Computed values

According to r2SCAN meta-GGA, LaGe on Si(001) has an interface energy of 0.280 J/m^2.
At the r2SCAN meta-GGA level, Ni5IrZn4 (space group P4/mmm) shows a DOS at E_F with SOC of 0.59 per eV per atom and an atomisation energy per atom including spin-orbit effects of 3.70 eV atom⁻¹.
According to r2SCAN+rVV10, monoclinic NaCuTe2 (space group P2_1/c) has an enthalpy of formation of -0.44 eV atom⁻¹.
At the PET-OMat-S (machine-learned potential) level, monoclinic InGa3P2As2 (space group Pm) (using the InGa3P2Sb2 cell parameters) shows a softest optical mode frequency at q = 0 (negative if unstable) of 51.91 cm-1.